{"formula": "CaMgSi", "sg": "Pnma", "xc": "HSE06+D3", "θ_D [K]": 541}